crystal	space group	theory	remark	result
MgTlSbBr₆	P312	DFT-HSE06	-	conventional cell volume 324.4 Å³; number of formula units Z 1
In₃P₂	P3̄m1	SOGGA11	-	conventional cell volume 120.7 Å³; number of formula units Z 1
CsKCd2P2	C2/m	DFT-HSE06	-	conventional cell volume 367.0 Å³; number of formula units Z 2
W₂CuLi₂O₈	P1̄	r²SCAN+U	-	conventional cell volume (13 atoms) 139.0 Å³
FeB-type NiY	-	revTPSS	-	conventional cell volume (Z = 4) 157.2 Å³
Ta₂CrCN₂	I4/mmm	DFT-HSE06	doubtful	conventional cell volume (12 atoms) 126.3 Å³
Pt₃PdS₄	Fmmm	PET-OMat-S (machine-learned potential)	-	conventional cell volume 611.1 Å³; number of formula units Z 4
Ga₂Ag₂Mg₂SeS₅	P1	DFT-HSE06	-	conventional cell volume 272.7 Å³; number of formula units Z 1
lanthanum(III) tungstate	Pbcn	r²SCAN0	-	conventional cell volume (68 atoms) 1620 Å³
Fe₂NaO₃	P2₁/m	r²SCAN+U	-	conventional cell volume (Z = 2) 127.0 Å³; volume per atom 10.58 Å³
InZnAg₃	P1̄	DFT-r2SCAN	-	conventional cell volume 177.1 Å³; number of atoms in the cell 10
TiSnAu₂Te₄	Fmm2	DFT-r2SCAN	-	conventional cell volume (Z = 4) 1049 Å³
Pb5MgSe3Te3	P3m1	DFT-HSE06	-	conventional cell volume 363.6 Å³; number of formula units Z 1
In2SbAs	P-4m2	DFT-PBE	-	conventional cell volume 132.0 Å³; number of atoms in the cell 4
lead metagermanate	R3̄	r²SCAN+rVV10	-	conventional cell volume (hexagonal axes) 450.3 Å³; number of formula units Z 6; volume per atom 15.01 Å³
ScPd₂O₄	I4₁/a	DFT-r2SCAN	-	conventional cell volume (28 atoms) 303.8 Å³
InCo₇	Fm3̄m	PET-OMat-S (machine-learned potential)	-	conventional cell volume (Z = 4) 385.2 Å³
Hf₃Ca₂O₈	P1̄	DFT-HSE06	-	conventional cell volume (39 atoms) 528.5 Å³
WC	P63mc	WC	-	conventional cell volume (Z = 2) 49.81 Å³
Al₂FeTa₃B	Fd3̄m	DFT-PBE	-	conventional cell volume 1602 Å³; number of atoms in the cell 112
Al7As3P2S3	Pmc21	r²SCAN+rVV10	-	conventional cell volume (30 atoms) 660.9 Å³
Lu3Au3Bi4	I-43d	r²SCAN+rVV10	-	conventional cell volume (40 atoms) 986.0 Å³
Ir₂EuSi₂	I4/mmm	optB86b-vdW	-	conventional cell volume (Z = 2) 170.2 Å³
VZrHfN₃	Imm2	DFT-r2SCAN	-	conventional cell volume 134.3 Å³; number of formula units Z 2
PtNiCaGe₂	I4̄m2	DFT-r2SCAN	-	conventional cell volume 176.6 Å³; number of atoms in the cell 10
SnPb₄SeTeS₃	Imm2	DFT-PBE	-	conventional cell volume 579.2 Å³; number of atoms in the cell 20
Ga₂Cu₂Se₃Te	C2	DFT-r2SCAN	-	conventional cell volume 370.1 Å³; number of formula units Z 2
Ga₄Cr₉SmC	I4/mcm	DFT-PBE	-	conventional cell volume 839.4 Å³; number of formula units Z 4; volume per atom 13.99 Å³
Ru2B3	P63/mmc	DFT-r2SCAN	-	conventional cell volume (Z = 2) 93.50 Å³
AlTi17O36	I-4m2	r²SCAN+U	-	conventional cell volume (Z = 2) 1229 Å³; volume per atom 11.38 Å³
3R-WSe2	R3m	MACE-MPA-0+D3(BJ) (machine-learned potential)	-	conventional cell volume (hexagonal axes) 183.4 Å³; number of formula units Z 3; volume per atom 20.38 Å³
Mg₂O₅S	Pnma	r²SCAN+U+rVV10	-	conventional cell volume 354.9 Å³; number of formula units Z 4; volume per atom 11.09 Å³